Sr4NF5 (space group No. 71) was studied in r²SCAN, where its elastic constant (C44) equals 17.3 GPa, its elastic constant (C55) equals 33.9 GPa and its elastic constant (C66) equals 37.4 GPa.
BF3 (space group No. 14) was studied in r²SCAN+rVV10, where its elastic constant (C46) equals 2.3 GPa.
LaPt5Al2 (space group No. 71) was studied in r²SCAN, where its elastic constant (C44) equals 53.1 GPa, its elastic constant (C55) equals 94.1 GPa and its elastic constant (C66) equals 50.9 GPa.
Na2Mn(SO4)2 (space group C2/c) was studied in r²SCAN+U, where its elastic constant (C11) equals 88.2 GPa, its elastic constant (C12) equals 32.7 GPa, its elastic constant (C13) equals 28.3 GPa, its elastic constant (C22) equals 74.0 GPa, its elastic constant (C23) equals 29.0 GPa and its elastic constant (C33) equals 82.6 GPa.
Within r²SCAN, CuAgGa (space group C2/m) is found to have an elastic constant (C11) of 184 GPa, an elastic constant (C12) of 81.7 GPa, an elastic constant (C13) of 95.2 GPa, an elastic constant (C22) of 112 GPa, an elastic constant (C23) of 97.3 GPa and an elastic constant (C33) of 147 GPa.
BaAgF6 (space group No. 2) was studied in r²SCAN, where its elastic constant (C11) equals 83.3 GPa, its elastic constant (C12) equals 25.0 GPa, its elastic constant (C13) equals 33.2 GPa, its elastic constant (C22) equals 60.9 GPa, its elastic constant (C23) equals 37.0 GPa and its elastic constant (C33) equals 58.0 GPa.
MgZr4Co2In4 (space group No. 10) was studied in r²SCAN, where its elastic constant (C44) equals 56.2 GPa, its elastic constant (C55) equals 43.3 GPa, its elastic constant (C66) equals 56.3 GPa, its elastic constant (C15) equals -15.5 GPa, its elastic constant (C25) equals -3.2 GPa and its elastic constant (C35) equals 9.5 GPa.
YPd4Ga2Al (space group No. 166) was studied in r²SCAN, where its elastic constant (C11) equals 221 GPa, its elastic constant (C12) equals 108 GPa, its elastic constant (C13) equals 92.0 GPa, its elastic constant (C33) equals 125 GPa, its elastic constant (C44) equals 43.6 GPa and its elastic constant (C14) equals -4.5 GPa.
Within r²SCAN, Zr2Rh4Ga3 (space group C2/m) (remark: elastically unstable) is found to have an elastic constant (C44) of -29.3 GPa, an elastic constant (C55) of 53.6 GPa, an elastic constant (C66) of 74.1 GPa, an elastic constant (C15) of 20.6 GPa, an elastic constant (C25) of -11.1 GPa and an elastic constant (C35) of -31.8 GPa.
Within r²SCAN, Ba2NiGe3 (space group No. 69) is found to have an elastic constant (C11) of 112 GPa, an elastic constant (C12) of 24.3 GPa, an elastic constant (C13) of 37.5 GPa, an elastic constant (C22) of 91.9 GPa, an elastic constant (C23) of 21.6 GPa and an elastic constant (C33) of 112 GPa.
Within r²SCAN, Ca2GaGeN (space group No. 11) is found to have an elastic constant (C44) of 34.7 GPa, an elastic constant (C55) of 38.9 GPa, an elastic constant (C66) of 47.4 GPa, an elastic constant (C15) of 8.1 GPa, an elastic constant (C25) of 4.9 GPa and an elastic constant (C35) of 12.4 GPa.
La4Bi3Se (space group No. 13) was studied in r²SCAN+rVV10, where its elastic constant (C46) equals 20.2 GPa.